Computed values

When orthorhombic Ba2ScGaO5 (Imma) is calculated with r2SCAN, the strongest infrared line is 267 cm-1, the strongest infrared line's intensity is 1309 km/mol, the total infrared intensity is 7562 km/mol and the highest polar longitudinal frequency is 817 cm-1.

When monoclinic LiBaBO3 (P21/c) is calculated with r2SCAN, the strongest infrared line is 1224 cm-1, the strongest infrared line's intensity is 1279 km/mol, the total infrared intensity is 4019 km/mol and the highest polar longitudinal frequency is 1354 cm-1.